Calculated properties

We ran r²SCAN on Ti₂TaAl₅ [P4/mmm] and found that its bulk modulus is 127 GPa. When KRhGe [Pnma] is calculated with r²SCAN, the net moment is 0.00 μB per atom. We ran r2SCAN, with faces that PET-OMat relaxed and DFT didn't on BaTh₃Cu₂Ge₄ [R3̄m] and found that its formation energy of a 5 nm particle, from slabs that a learned potential alone relaxed is -0.558 eV per atom. We ran HSE on CsRb₂YBr₆ [C2/c] and found that its theoretical least direct gap is 5.59 eV.